Calculated properties

Formula; Symmetry; System; Theory; Frequency of the lowest Γ-point optical mode (negative values denote imaginary frequencies) [1/cm]
Ag2ZnSnS4; I-4; at 4 GPa; LC-ωPBE; 28.31
Ba2CuZn; R3m; -; r²SCAN; 34.76